According to PBE, the Ni-Pd compound NiPd [P-6m2] has a total magnetic moment of 1.06 μB per formula unit.